Computed values

hybrid DFT (HSE06) run on wurtzite ZnS [P63mc], wavelength: 193 finished: n(193 nm, HSE06) = 3.04, double refraction at 193 nm calculated from HSE06 hybrid-functional bands = 0.074
optB88-vdW run on HfZrCu2SnSiP2 [#25], superlattice with 1/1 periodicity finished: DOS near EF (about ±0.4 eV) = 0.186 states/eV per atom
DFT (r2SCAN) run on rutile-type ZnF2 finished: first-neighbor distance r(Zn–F) = 2.02 Å
DFT (r2SCAN) run on La4NS3 [#65] finished: daylight transmission at 10 nm thickness = 85 %, width of the hyperbolic frequency range = 0.00 eV, interband ε2 averaged over 800–2500 nm = 22
DFT (r2SCAN) run on MgPd/6H-SiC (0001) stack finished: interface energy per unit area = 1.71 J/m²
rMS-RPBEl run on IrC [#194], fixed IrB cell (remark: doubtful) finished: mean Fermi velocity ⟨vF⟩ = 3.371 10⁵ m/s
DFT (r2SCAN) run on cristobalite-like BPO4 finished: heat of formation = -2.5 eV/atom
DFT (r2SCAN) run on PtAg2Au [#12] finished: reflectance (λ = 450 nm) = 50 %, reflectance (λ = 550 nm) = 57 %, reflectance (λ = 633 nm) = 61 %, reflectance (λ = 650 nm) = 62 %
PBEsol+DMFT run on Li2ScMnS4 [#10], substitutional cadmium on the scandium site (CdSc), sublattice concentration 1/4 finished: largest long-lived d-shell local moment in the paramagnetic state = 3.761 Bohr magnetons, maximum instantaneous local moment of a d shell = 3.911 Bohr magnetons
r²SCAN with HSE06 band edges run on AlHf on amorphous Al2O3 (remark: a learned potential made the glass; doubtful) finished: hole Schottky barrier = 4.619 eV
DFT (r2SCAN) run on PdPt2Te4 [#12] finished: Vzz at the Pd nucleus = -4.05 ×10²¹ V/m², abs(CQ) for Pd = 64.6 MHz, position of the highest-frequency peak in the palladium NQR spectrum = 19.0 MHz
PET-OMAD-S (machine-learned potential) run on Ti5Al3 [Cmmm] finished: softest optical mode frequency at q = 0 (negative if unstable) = 122.9 cm^-1
v2-sregTM run on Cr2NiPt5 [#139] finished: DOS near EF (about ±0.4 eV) = 1.028 states/eV per atom, spin polarisation in the vicinity of the Fermi level = 38.90 %, maximum spin magnetic moment on a single atom = 2.823 Bohr magnetons
hybrid DFT (HSE06) run on GaCu2Ag [#123] finished: softest optical mode frequency at q = 0 (negative if unstable) = 68.24 cm^-1
r²SCAN+rVV10 run on Fm-3m Cu(110) on P21/m V2O5(001) (remark: this method failed a lab check: work of separation) finished: work of separation per unit area = 1.27 J/m²
r²SCAN+U run on cubic perovskite SrFeO3 [Pm-3m] finished: heat of formation = -2.2 eV/atom
r²SCAN+U run on BiCrIrO6 [#102] finished: Vzz at the Bi nucleus = 18.9 ×10²¹ V/m², abs(CQ) for Bi = 193 MHz, position of the highest-frequency peak in the bismuth NQR spectrum = 32.1 MHz, Vzz at the Cr nucleus = 0.91 ×10²¹ V/m², Cr quadrupolar asymmetry parameter ηQ = 0.02
DFT (r2SCAN) run on Sc3Au4Zn2 [#12] finished: DOS at EF with SOC = 0.54 per eV per atom
r²SCAN+rVV10 run on C14H14N8NiO2 [#14] finished: stiffness coefficient c46 = -8.1 GPa
r²SCAN+rVV10 run on CsRb2InCl6 [#14] finished: energy above hull (E_hull) = 44 meV atom⁻¹, crystal binding energy relative to isolated atoms = 3.30 eV/atom, density = 3.17 g/cc
DFT (r2SCAN) run on Er(ClO4)3 [#176] finished: average Bader volume per Er atom = 12.1 Å^3, average Bader volume per Cl atom = 5.1 Å^3, average Bader volume per O atom = 14.4 Å^3
DFT (r2SCAN) run on Zr2Mo3Mn [#166] finished: heat of formation = -0.1 eV/atom
r²SCAN+rVV10 run on YAsTe [#62] finished: E(VB) − E(VB−1) = 0.00 eV
vdW-DF run on Au2Pb3 [#194], +1% (0001) biaxial strain, out-of-plane dimension fixed finished: computed bandgap energy = 0.0 eV